Calculations on MnCdCl2 (C2/m) with SOGGA yield a unit cell volume (Z = 2) of 189.3 Å³.
With r²SCAN, we obtain for zirconium tantalum silicide (ZrTaSi) (Ima2, No. 46) a unit cell volume (12 atoms) of 210.5 Å³.
Calculations on TlBiO2 (Pmm2) with HSE yield a unit cell volume of 357.4 Å³ and a number of atoms in the cell of 16.
Calculations on strontium silver arsenide (SrAg2As2) (I4/mmm, No. 139) with r2SCAN+rVV10 yield a unit-cell volume of 218.6 Å³, a number of atoms in the cell of 10 and a volume per atom of 21.86 Å³.
Calculations on thallium selenide (Tl2Se3) (C2/c, No. 15) with GGA-PBEsol yield a volume of the conventional unit cell of 529.1 Å³ and a number of atoms in the cell of 20.
Calculations on AgSr2O2Cl (R-3m, No. 166) with r²SCAN yield a unit cell volume (hexagonal axes, 18 atoms) of 400.7 Å³.
Calculations on AgIrS2 (R-3m) with r²SCAN yield a volume of the conventional unit cell (hexagonal axes) of 235.9 Å³ and a number of atoms in the cell of 12.
With DFT-LDA, we obtain for P2O2Se (I4/mmm, No. 139) a unit cell volume (Z = 2) of 119.5 Å³.
With DFT-LDA, we obtain for magnesium scandium selenide (MgScSe2) (P4/mmm, No. 123) a unit cell volume (4 atoms) of 78.09 Å³ and a volume per atom of 19.52 Å³.
With CHGNet 0.3.0 (machine-learned potential), we obtain for β-NaFeO2-type ZnGeN2 a cell volume (16 atoms) of 186.9 Å³ and a volume per atom of 11.68 Å³.
Calculations on Na2Te (P63/mmc) with SevenNet-0 (machine-learned potential) yield a cell volume of 169.8 Å³ and a number of formula units Z of 2.
Calculations on Li3Al2 intermetallic (R-3m, No. 166) with vdW-DF3-opt2 yield a unit cell volume (hexagonal axes, Z = 3) of 238.7 Å³.
Calculations on gallium tantalum oxide (GaTaO4) (Cmmm, No. 65) with GGA-PBEsol yield a unit-cell volume (Z = 2) of 131.3 Å³.
With SevenNet-0 (machine-learned potential), we obtain for calcium platinum boride (CaPt6B2) (P6/mmm, No. 191) a unit cell volume of 151.5 Å³, a number of atoms in the cell of 9 and a volume per atom of 16.83 Å³.
Calculations on hafnium zirconium rhenium silicide (HfZrRe2Si2) (Pm, No. 6) with GGA-PBE yield a unit cell volume of 288.4 Å³ and a number of formula units Z of 3.
With r²SCAN, we obtain for Pd3Cu2Ga (Cmmm) a cell volume (Z = 4) of 325.0 Å³ and a volume per atom of 13.54 Å³.